At the DFT (r2SCAN) level, scheelite-type ZnCaF4 (at a temperature of 300 K) shows a frequency below which heat is carried (50%) of 55 cm-1 and a frequency below which heat is carried (90%) of 237 cm-1.
At the SevenNet-l3i5 (machine-learned potential) level, V2MgS4 in C2/m, monoclinic (remark: without LO-TO splitting) shows a highest zone-center phonon frequency of 394 cm⁻¹.
According to hybrid DFT (HSE06), a (10-1) slab of RbO3 (rubidium ozonide) in P2_1/c, monoclinic (outermost layer O, subsurface Rb, from the bulk band edges) has a surface ionization energy of 5.98 eV.
According to r2SCAN+rVV10 with HSE06 band edges, Li vacancy in C20H44Li2N4 in P-1 (in equilibrium with the phases into which the crystal would decompose) has a formation energy with Fermi level in mid gap of 0.57 eV.
According to HSE06+SOC, electrons in orthorhombic KCdF3 in Pnma has a highest power factor over relaxation time (600 K) of 8.2 ×10¹⁰ W/(m K² s) and a highest power factor over relaxation time (900 K) of 15 ×10¹⁰ W/(m K² s).
At the HSE06+BSE level, Cs3FrI4 in Cmmm, orthorhombic shows a refractive index at 589 nm with excitons of 1.891.
According to DFT (r2SCAN), Sn2AlGaSr3 in Imm2, orthorhombic has a states at the Fermi level per eV per atom of its element (Sr 4d) of 0.34, a states at the Fermi level per eV per atom of its element (Ga 4s) of 0.044, a states at the Fermi level per eV per atom of its element (Ga 4p) of 0.22, a states at the Fermi level per eV per atom of its element (Al 3p) of 0.21, a states at the Fermi level per eV per atom of its element (Sn 5s) of 0.003 and a states at the Fermi level per eV per atom of its element (Sn 5p) of 0.15.
According to HSE06+SOC, p-type carriers in Ge5Te4Se in I4/mmm, tetragonal has a highest power factor over relaxation time (with a coefficient of at least 100 microvolt per K, 300 K) of 31 ×10¹⁰ W/(m K² s).